Calculated properties

SCAN run on Pd2HfGa (Fm-3m, #225) finished: magnetic moment per formula unit = 0.00 μB